Computed values

## YbRh$_{2}$ (space group #227)
r²SCAN results
maximum integrated spin magnetization within an atomic sphere: 0.45 Bohr magnetons

## Li5BiO5 (space group C2/m)
r²SCAN results
bulk modulus: 89 GPa